compound  symmetry  theory  result
Ba7Sc3N2  I4/mmm  PET-MAD-S 1.6 (machine-learned potential)  cell volume V 974.7 Å³; number of formula units Z 2
zinc-blende magnesium selenide  -  PBE+D3(BJ)  unit-cell volume (8 atoms) 206.6 Å³
BaMg₃La₂  No. 123  MS0  unit-cell volume (6 atoms) 203.9 Å³
HfZr5C6  C2/m  r²SCAN  conventional cell volume (24 atoms) 311.5 Å³